Calculated properties

r2SCAN + SOC gives SmAuSn (space group P6<sub>3</sub>mc) (remark: The undoped crystal's own electrons and holes change the coefficient by 10 μV/K or more up to 10²⁰ per cm³ at 300 K, up to 10²⁰ at 600 K and up to 10²⁰ at 900 K, and the second set's often at heavier doping and lower temperature too. Those values, of which some even have their sign reversed, hang on the overlap, and on giving electrons and holes the same relaxation time. r2SCAN can close a real gap. In the DFT code and without spin-orbit coupling, HSE06 gives these bands no gap) a Seebeck coefficient S<sub>a</sub> of the undoped material at 300 K of -12 μV/K, a Seebeck coefficient S<sub>a</sub> of the undoped material at 600 K of -8 μV/K, a Seebeck coefficient S<sub>a</sub> of the undoped material at 900 K of -4 μV/K, an undoped c-axis Seebeck coefficient at 300 K of -67 μV/K, an undoped c-axis Seebeck coefficient at 600 K of -81 μV/K and an undoped c-axis Seebeck coefficient at 900 K of -82 μV/K.
r2SCAN + SOC gives Bi<sub>2</sub>In<sub>4</sub>S<sub>9</sub> (space group P2<sub>1</sub>/m) a Seebeck coefficient S of the undoped material in its most conductive direction at 900 K of -845 μV/K and an intrinsic Seebeck coefficient along the second most conductive axis at 900 K of 277 μV/K.
HSE06 + SOC predicts that Bi2Te3-type indium(III) telluride (space group R-3m) has a Seebeck coefficient at zero doping and T = 600 K of 10 μV/K.
r2SCAN + SOC gives CdSbP (space group C2) (remark: The undoped crystal's own electrons and holes change the coefficient by 10 μV/K or more up to 10¹⁸ per cm³ at 600 K and up to 10¹⁹ at 900 K, and the second set's often at heavier doping and lower temperature too. Those values hang on the gap, and on giving electrons and holes the same relaxation time. r2SCAN usually makes a gap too narrow. HSE06 gives these bands a gap of 0.69 eV) a Seebeck coefficient α without doping (third most conductive axis, T = 300 K) of -791 μV/K, a Seebeck coefficient α without doping (third most conductive axis, T = 600 K) of -438 μV/K and a Seebeck coefficient α without doping (third most conductive axis, T = 900 K) of -298 μV/K.
HSE06 + SOC gives Cu<sub>2</sub>HgO<sub>4</sub> (space group I4<sub>1</sub>/a) a Seebeck coefficient at zero doping and T = 900 K of -643 μV/K.
r2SCAN + SOC predicts that rhombohedral antimony telluride (space group R-3m) (remark: The undoped crystal's own electrons and holes change the coefficient by 10 μV/K or more up to 10¹⁸ per cm³ at 300 K, up to 10¹⁹ at 600 K and up to 10²⁰ at 900 K, and the second set's often at heavier doping and lower temperature too. Those values hang on the gap, and on giving electrons and holes the same relaxation time. r2SCAN usually makes a gap too narrow. HSE06 gives these bands a gap of 0.04 eV) has a Seebeck coefficient S<sub>a</sub> of the undoped material at 600 K of 21 μV/K, a Seebeck coefficient S<sub>a</sub> of the undoped material at 900 K of 13 μV/K, an undoped c-axis Seebeck coefficient at 300 K of 260 μV/K, an undoped c-axis Seebeck coefficient at 600 K of 256 μV/K and an undoped c-axis Seebeck coefficient at 900 K of 183 μV/K.
r2SCAN + SOC gives Ba<sub>2</sub>ZnSbN (space group P2<sub>1</sub>/m) (remark: The undoped crystal's own electrons and holes change the coefficient by 10 μV/K or more up to 10¹⁸ per cm³ at 600 K and up to 10¹⁹ at 900 K, and the second set's often at heavier doping and lower temperature too. Those values hang on the gap, and on giving electrons and holes the same relaxation time. r2SCAN usually makes a gap too narrow. HSE06 gives these bands a gap of 0.96 eV) a Seebeck coefficient S of the undoped material in its most conductive direction at 300 K of 866 μV/K, a Seebeck coefficient S of the undoped material in its most conductive direction at 600 K of 455 μV/K, a Seebeck coefficient S of the undoped material in its most conductive direction at 900 K of 314 μV/K, an intrinsic Seebeck coefficient along the second most conductive axis at 300 K of -449 μV/K, an intrinsic Seebeck coefficient along the second most conductive axis at 600 K of -289 μV/K and an intrinsic Seebeck coefficient along the second most conductive axis at 900 K of -217 μV/K.
r2SCAN + SOC gives Ag<sub>3</sub>Bi<sub>3</sub>TiS<sub>8</sub> (space group R-3m) (remark: The undoped crystal's own electrons and holes change the coefficient by 10 μV/K or more up to 10¹⁸ per cm³ at 600 K and up to 10¹⁹ at 900 K, and the second set's often at heavier doping and lower temperature too. Those values hang on the gap, and on giving electrons and holes the same relaxation time. r2SCAN usually makes a gap too narrow. HSE06 gives these bands a gap of 0.89 eV) a Seebeck coefficient at zero doping and T = 300 K of 709 μV/K, a Seebeck coefficient at zero doping and T = 600 K of 378 μV/K and a Seebeck coefficient at zero doping and T = 900 K of 271 μV/K.